DFT results

Mg2Ni2Ge (C2/c) / r2SCAN, from the Fermi surface / mean free-carrier plasma frequency ω_pl: 4.20 eV
Na5As3 (sodium arsenide) (P4/mmm) / r2SCAN, from the Fermi surface / mean free-carrier plasma frequency ω_pl: 5.42 eV
Sr3Ge2N2 (P21/m) / r2SCAN, from the Fermi surface / mean free-carrier plasma frequency ω_pl: 2.29 eV
Au5Zn4Al (P4/mmm) / r2SCAN, from the Fermi surface / mean free-carrier plasma frequency ω_pl: 8.22 eV
MgBeSi (P63/mmc) / r2SCAN, from the Fermi surface / mean free-carrier plasma frequency ω_pl: 3.26 eV
hexagonal iron monogermanide (P6/mmm) / r2SCAN, from the Fermi surface / mean free-carrier plasma frequency ω_pl: 2.79 eV
ordered Sr0.5Ca0.5Ga2 (P6/mmm) / r2SCAN, from the Fermi surface / mean free-carrier plasma frequency ω_pl: 3.97 eV
Mo2S2Sb (P21/m) / r2SCAN, from the Fermi surface / mean free-carrier plasma frequency ω_pl: 2.67 eV
BaAg3Al2 (Cmcm) / r2SCAN, from the Fermi surface / mean free-carrier plasma frequency ω_pl: 3.40 eV
ScGeTe3 (P21/m) / r2SCAN+rVV10, from the Fermi surface / mean free-carrier plasma frequency ω_pl: 2.28 eV
CsCl-type nickel monoaluminide / r2SCAN, from the Fermi surface / mean free-carrier plasma frequency ω_pl: 7.34 eV